DFT results

Q: What does r2SCAN+rVV10 give for O5PdTe2 [C2/c]?
A: The 2p-projected electron count per O site in the occupied bands is 4.9 and the band center ε_2p − E_VBM of occupied O states is -3.97 eV.

Task: estimate the r2SCAN result for Y3Ag2Ga9 [Immm].
Answer: 4d-projected electron count per Y site in the occupied bands 2.2, centroid of the occupied Y 4d PDOS (EF = 0) -2.55 eV, 4d-projected electron count per Ag site in the occupied bands 9.7, centroid of the occupied Ag 4d PDOS (EF = 0) -5.80 eV, 4s-projected electron count per Ga site in the occupied bands 1.1 and centroid of the occupied Ga 4s PDOS (EF = 0) -7.01 eV

Q: What does r2SCAN give for Cu6MgO8 [Fm-3m]?
A: The 3d-projected electron count per Cu site in the occupied bands is 9.2, the centroid of the occupied Cu 3d PDOS (EF = 0) is -3.39 eV, the 2p-projected electron count per O site in the occupied bands is 5.1 and the centroid of the occupied O 2p PDOS (EF = 0) is -4.31 eV.

Q: What does r2SCAN+rVV10 give for Ba5P8 [C2/m]?
A: The 5p-projected electron count per Ba site in the occupied bands is 6.0, the band center ε_5p − E_VBM of occupied Ba states is -12.88 eV, the 3p-projected electron count per P site in the occupied bands is 4.1 and the band center ε_3p − E_VBM of occupied P states is -2.15 eV.

Task: estimate the r2SCAN+rVV10 result for PRb3S4 [Pnma].
Answer: 4p-projected electron count per Rb site in the occupied bands 6.0, band center ε_4p − E_VBM of occupied Rb states -10.14 eV, 3p-projected electron count per P site in the occupied bands 2.8, 3p-projected electron count per S site in the occupied bands 4.9 and band center ε_3p − E_VBM of occupied S states -1.60 eV

Q: What does r2SCAN give for K8ThMo6O24 [P-1]?
A: The 4d-projected electron count per Mo site in the occupied bands is 3.4, the band center ε_4d − E_VBM of occupied Mo states is -3.23 eV, the 2p-projected electron count per O site in the occupied bands is 4.8 and the band center ε_2p − E_VBM of occupied O states is -1.53 eV.

Task: estimate the r2SCAN+U+rVV10 result for Ag3Cl8Cu [C2/m].
Answer: 4d-projected electron count per Ag site in the occupied bands 9.5, band center ε_4d − E_VBM of occupied Ag states -3.32 eV, 3d-projected electron count per Cu site in the occupied bands 9.3, band center ε_3d − E_VBM of occupied Cu states -3.84 eV, 3p-projected electron count per Cl site in the occupied bands 5.4 and band center ε_3p − E_VBM of occupied Cl states -2.60 eV

Task: estimate the r2SCAN+rVV10 result for KMg2NaSb2 [P4mm].
Answer: 3p-projected electron count per K site in the occupied bands 6.0, band center ε_3p − E_VBM of occupied K states -14.27 eV, 5s-projected electron count per Sb site in the occupied bands 1.8, band center ε_5s − E_VBM of occupied Sb states -8.50 eV, 5p-projected electron count per Sb site in the occupied bands 4.9 and band center ε_5p − E_VBM of occupied Sb states -1.53 eV